Simulation summary

With r2SCAN meta-GGA, we obtain for CaNiAl3 [Pnma] an ε′(633 nm) of -0.93 and an ε″(633 nm) of 19.